First-principles data

Compound; Space group; Method; Result
CuPt-ordered InGaP2; R3m; CHGNet 0.3.0 (machine-learned potential); "volume of the unit cell (hexagonal axes) 277.4 Å³; number of atoms in the cell 12"
ScIrO4; P21/c; PBEsol; "volume of the unit cell 264.2 Å³; number of atoms in the cell 24; volume per atom 11.01 Å³"
tetragonal ZnY2SnN4; I-42m; r2SCAN; "volume of the unit cell 254.2 Å³; number of formula units Z 2"
orthorhombic Ga3InNAs3; Pmm2; HISS; "volume of the unit cell 161.6 Å³; number of atoms in the cell 8"
orthorhombic Mg2Hg2SSeTe2; Cmm2; LDA; "volume of the unit cell (16 atoms) 459.4 Å³; volume per atom 28.71 Å³"
rhombohedral ScCa2BiO6; R3; PET-OMat-S (machine-learned potential); "volume of the unit cell (hexagonal axes) 412.4 Å³; number of formula units Z 3"
B1 cesium hydride; -; r²SCAN+rVV10; "volume of the unit cell 248.6 Å³; number of atoms in the cell 8"
Hf3Cr3AsP2; P-62m; MACE-MPA-0 (machine-learned potential); volume of the unit cell (9 atoms) 132.3 Å³
rhombohedral rhodium aluminide (RhAl); R-3m; MACE-MPA-0 (machine-learned potential); "volume of the unit cell (hexagonal axes) 81.08 Å³; number of formula units Z 3"
cubic ordered PbSe0.75S0.25; Pm-3m; PBE; "volume of the unit cell 234.2 Å³; number of atoms in the cell 8; volume per atom 29.27 Å³"
trigonal RbKAg2Te2; P-3m1; optB88-vdW; "volume of the unit cell 198.5 Å³; number of atoms in the cell 6"
cubic K2MgSiO4; F-43m; PBE; volume of the unit cell (Z = 4) 543.7 Å³
CsBa2SnS4; Cmcm; r²SCAN+rVV10; volume of the unit cell (Z = 4) 1083 Å³
orthorhombic Ba2Ag6SnPb; Amm2; optPBE-vdW; "volume of the unit cell 547.6 Å³; number of atoms in the cell 20"
trigonal MnTi2Se6; P-31m; r²SCAN+rVV10; "volume of the unit cell 197.5 Å³; number of formula units Z 1"
Sn2SSe; R-3m; LDA; "volume of the unit cell (hexagonal axes) 292.1 Å³; number of formula units Z 3"
GaBN2; P3m1; HSE06; "volume of the unit cell (4 atoms) 34.15 Å³; volume per atom 8.538 Å³"
orthorhombic Y2PdAuAl4; Amm2; r2SCAN; "volume of the unit cell 305.9 Å³; number of formula units Z 2"
tetragonal YPt2Si2; I4/mmm; MACE-MPA-0 (machine-learned potential); volume of the unit cell (10 atoms) 172.5 Å³
tetragonal CrPd4PtP; P4/mmm; r2SCAN; "volume of the unit cell (7 atoms) 104.3 Å³; volume per atom 14.90 Å³"
orthorhombic Cs2Pd3S4; Fmmm; r2SCAN; "volume of the unit cell 973.1 Å³; number of formula units Z 4; volume per atom 27.03 Å³"
triclinic Ni2Mn3O8; P-1; PBE; "volume of the unit cell 125.8 Å³; number of formula units Z 1"
cubic Na2PdH6; Fm-3m; r2SCAN; "volume of the unit cell (Z = 4) 384.0 Å³; volume per atom 10.67 Å³"
stannite Cu2HgSnSe4; I-42m; vdW-DF-C09; "volume of the unit cell 393.0 Å³; number of formula units Z 2"
orthorhombic Y2ZnGeO6; Pca2_1; r2SCAN; "volume of the unit cell 503.6 Å³; number of formula units Z 4; volume per atom 12.59 Å³"
α-germanium(IV) nitride; -; PBE; "volume of the unit cell 357.8 Å³; number of formula units Z 4"
TlLa2NbW2O12; C2/c; r2SCAN; "volume of the unit cell (72 atoms) 1084 Å³; volume per atom 15.06 Å³"
rhombohedral AuBiTe2; R-3m; TPSS; "volume of the unit cell (hexagonal axes) 344.0 Å³; number of atoms in the cell 12"
La4GeSe3; I4/mmm; r2SCAN; "volume of the unit cell 466.9 Å³; number of formula units Z 2"
rhombohedral K3MoO3F3; R3; LDA; "volume of the unit cell (hexagonal axes) 465.6 Å³; number of atoms in the cell 30; volume per atom 15.52 Å³"
monoclinic LaCeTiO5; P2_1/m; r2SCAN; "volume of the unit cell 243.0 Å³; number of atoms in the cell 16"
trigonal TiFe2Ni4Zn2Al3; P-3m1; PBEsol; "volume of the unit cell (12 atoms) 140.5 Å³; volume per atom 11.71 Å³"